Calculated properties

## monoclinic SrIn4 in C2/m, monoclinic
r²SCAN results
conventional cell volume (Z = 4): 650.0 Å³

## hexagonal HfNi6Ge in P-6m2, hexagonal
r2SCAN+rVV10 results
conventional cell volume (Z = 1): 93.79 Å³

## hexagonal Hf6RhGa2 in P-62m, hexagonal
GGA-PBEsol results
conventional cell volume (Z = 1): 171.4 Å³

## cubic Ba2SrWO6 in Fm-3m, cubic
r²SCAN results
conventional cell volume (Z = 4): 638.5 Å³

## triclinic Fe3GaO6 in P-1, triclinic
r2SCAN+U results
conventional cell volume (Z = 2): 220.0 Å³
volume per atom: 11.00 Å³

## monoclinic Sr2AcUS6 in P2_1/c, monoclinic
r2SCAN+rVV10 results
conventional cell volume: 554.4 Å³
number of atoms in the cell: 20

## tetragonal ZnMn2WN4 in I-42m, tetragonal
HSE results
conventional cell volume (16 atoms): 202.9 Å³

## rhombohedral Nb4Te3 in R-3m, rhombohedral
PET-OMat-S (machine-learned potential) results
conventional cell volume (hexagonal axes): 446.0 Å³
number of atoms in the cell: 21

## triclinic Ba3SrN4I2 in P1, triclinic
LDA results
conventional cell volume (10 atoms): 242.7 Å³

## rhombohedral HfTe2 in R-3m, rhombohedral
HSE06+D3(BJ) results
conventional cell volume (hexagonal axes, 18 atoms): 515.1 Å³

## orthorhombic ZrTi3N4 in Cmmm, orthorhombic
r²SCAN results
conventional cell volume: 162.6 Å³
number of formula units Z: 2
volume per atom: 10.16 Å³

## rhombohedral BaSr2Ru3O9 in R3m, rhombohedral
SevenNet-0 (machine-learned potential) results
conventional cell volume (hexagonal axes, 45 atoms): 619.3 Å³
volume per atom: 13.76 Å³

## Hf2V3Ru in P63/mmc
GGA-PBE results
conventional cell volume: 195.8 Å³
number of atoms in the cell: 12
volume per atom: 16.32 Å³

## Pd4AgCuIn2 in Pm
r²SCAN results
conventional cell volume: 127.7 Å³
number of atoms in the cell: 8

## Cd4MgS3Te2 in Cm
SevenNet-0 (machine-learned potential) results
conventional cell volume (20 atoms): 585.8 Å³

## rhombohedral CdInGaS4 in R3m, rhombohedral
r2SCAN+rVV10 results
conventional cell volume (hexagonal axes, Z = 3): 483.4 Å³
volume per atom: 23.02 Å³